Calculated properties

r2SCAN predicts that MoWV2 in No. 225 has a cell volume (16 atoms) of 229.6 Å³ and a volume per atom of 14.35 Å³.